DFT results

When Bi$_{2}$Ti$_{5}$Sn$_{17}$O$_{48}$ [C2, #5] is calculated with r2SCANh, the cell volume per atom is 12 Å³ per atom.
When Zr$_{2}$FePtSb$_{2}$ [I$\bar{4}$2d, #122] is calculated with DFT (r2SCAN), the elastic modulus c$_{11}$ is 249 GPa, the elastic modulus c$_{12}$ is 99.0 GPa, the elastic modulus c$_{13}$ is 91.8 GPa, the elastic modulus c$_{33}$ is 255 GPa, the elastic modulus c$_{44}$ is 70.3 GPa and the elastic modulus c$_{66}$ is 65.7 GPa.
We ran DFT-PBEsol on Sn$_{3}$As$_{2}$SeS$_{5}$ [P1, #1] (-0.5% biaxial strain in the (010) plane) and found that its lowest q = 0 optical phonon frequency ν$_{opt}$ (minus sign if imaginary) is 37.43 cm-1.
When N vacancy in Sr2TaN3 [C2/c] (site 8f at 0.17 0.34 0.37) is calculated with hybrid DFT (HSE06) (remark: further charges may be stable), the (+2/+1) charge transition level above the VBM is 0.94 eV, the (+2/+1) charge transition level below the CBM is 2.57 eV, the (+1/0) charge transition level above the VBM is 2.66 eV, the (+1/0) charge transition level below the CBM is 0.85 eV, the (0/-1) charge transition level above the VBM is 3.16 eV and the (0/-1) charge transition level below the CBM is 0.35 eV.
When Sr6Sb2AsP [P21/c] is calculated with r2SCAN and r2SCAN+rVV10, the highest polar LO phonon frequency is 268 cm-1.
When Cm$_{2}$SiI$_{2}$ [P$\bar{3}$m1, #164] is calculated with r2SCAN+rVV10, the mean net Bader charge per curium atom is 1.52 e, the average QTAIM charge of Si is -1.76 e and the average QTAIM charge of I is -0.64 e.
We ran DFT (r2SCAN) on Ca$_{2}$Ag$_{17}$ [R$\bar{3}$m, #166] and found that its average QTAIM charge of Ca is 1.47 e and its average QTAIM charge of Ag is -0.17 e.
We ran r2SCAN+U on Dy$_{3}$FeO$_{6}$ [Cmc2$_{1}$, #36] and found that its width of the fully spin-polarized energy window below the VBM is 0.20 eV and its CBM offset between the two spin channels is 1.42 eV.
When the (100) surface plane of RuCu$_{5}$ [C2/m, #12] (3.8 Å film) is calculated with hybrid DFT (HSE06), the calculated energy gap is 0.0 eV.
We ran r2SCAN+rVV10 on amorphous Ge48Se40Te12 (remark: a learned potential made the glass) and found that its density (d) is 4.893 g/cc, its Young's modulus E is 27.4 GPa, its mean coordination number is 2.97, its average bond length d$_{avg}$ is 2.541 Å and its energy of formation is -0.0862 eV atom⁻¹.
When cubic RbBH$_{4}$ [F$\bar{4}$3m, #216] is calculated with B3LYP, the cell volume per atom is 15 Å³ per atom.
We ran DFT (r2SCAN) on oxide argyrodite Li$_{6}$O(PO$_{4}$)Br and found that its lithium electric field gradient (V$_{zz}$) is 0.30 ×10²¹ V/m², its quadrupole asymmetry parameter for lithium is 0.79, its magnitude of the Li quadrupole coupling constant is 0.288 MHz, its highest pure quadrupole resonance frequency of lithium is 0.158 MHz, its phosphorus electric field gradient (V$_{zz}$) is 0.00 ×10²¹ V/m² and its bromine electric field gradient (V$_{zz}$) is 0.00 ×10²¹ V/m².
When MgFeF$_{5}$ [P2$_{1}$/c, #14] is calculated with r2SCAN+U, the energy separation to the next valence band of the same spin is 0.00 eV.
We ran DFT (r2SCAN) on Y$_{3}$IrPt$_{2}$Zn$_{3}$ [P$\bar{6}$2m, #189] and found that its elastic modulus c$_{11}$ is 156 GPa, its elastic modulus c$_{12}$ is 88.0 GPa, its elastic modulus c$_{13}$ is 95.6 GPa, its elastic modulus c$_{33}$ is 146 GPa and its elastic modulus c$_{44}$ is 44.2 GPa.
When GaAl$_{5}$As$_{6}$ [P$\bar{4}$m2, #115] is calculated with DFT-PBEsol, the cell volume per atom is 23 Å³ per atom.
We ran DFT (r2SCAN) on the (10$\bar{1}$0) surface plane of Ti$_{4}$TaO$_{2}$ [P6$_{3}$/mmc, #194] and found that its workfunction is 3.8 eV.
When BiF$_{4}$ [I4$_{1}$/amd, #141] is calculated with DFT (r2SCAN), the ρλ product along the least favorable axis is 161 ×10⁻¹⁶ Ω m².
We ran r2SCAN+U on CuZnP4O12 [C2/c] and found that its magnitude of the Zn quadrupole coupling constant is 20.5 MHz and its highest pure quadrupole resonance frequency of zinc is 6.12 MHz.
We ran PET-OMAD-S (machine-learned potential) on LaCu$_{2}$SiAs [I4mm, #107] and found that its heat of formation is -0.6 eV atom⁻¹.
When Ba$_{3}$CrTa$_{2}$O$_{9}$ [C2/m, #12] is calculated with r2SCAN+U, the bandgap pressure coefficient α$_{P}$ is -77.0 meV/GPa, the calculated hydrostatic deformation potential of the gap (dE_g/dlnV) is 10.7 eV, the calculated logarithmic volume derivative of the minimum direct bandgap is 10.4 eV, the d ln M/d ln V is 0.19 and the bulk modulus B is 138 GPa.
We ran r2SCAN+rVV10 on Sr$_{9}$Sb$_{3}$N$_{2}$ [P$\bar{3}$m1, #164] and found that its average QTAIM charge of Sr is 1.27 e, its average QTAIM charge of Sb is -2.20 e and its average QTAIM charge of N is -2.00 e.
When Mg5Pd2ZnIn2 [P4/mbm] is calculated with DFT (r2SCAN), the real part of the dielectric constant at a wavelength of 633 nm is -24 and the imaginary part of the dielectric constant at a wavelength of 633 nm is 15.
We ran DFT (r2SCAN) on LaTi$_{4}$Pd$_{2}$ [P4/nmm, #129] and found that its heat of formation is -0.4 eV atom⁻¹.
When Gd$_{2}$Ta$_{2}$O$_{5}$N$_{2}$ [I4$_{1}$22, #98] is calculated with DFT (r2SCAN), the total magnetic moment per atom is 0.0 μB per atom.